First-principles data

[CHGNet 0.3.0 (machine-learned potential)] Li2ZnO2 (P-3m1): unit-cell volume (Z = 1) = 44.98 Å³
[DFT-PBEsol] Hg3AsS4Cl (P63mc): cell volume (Z = 2) = 430.4 Å³
[DFT (r2SCAN)] Na2PtPb4 (P4/mmm): cell volume V (7 atoms) = 189.1 Å³
[DFT (r2SCAN)] K2PtS2 (Immm): volume of the unit cell (Z = 2) = 241.7 Å³
[SevenNet-l3i5 (machine-learned potential)] Li2AlGaI8 (C2): conventional cell volume (24 atoms) = 1070 Å³, volume per atom = 44.57 Å³
[DFT (r2SCAN)] Ca2CdOsO6 (R3): unit-cell volume (hexagonal axes, Z = 3) = 390.3 Å³
[DFT (r2SCAN)] Zr2Au2C (P-3m1): unit-cell volume = 87.90 Å³, number of formula units Z = 1
[DFT-PBEsol] ZrTi2O6 (Cm): volume of the conventional unit cell (Z = 2) = 205.8 Å³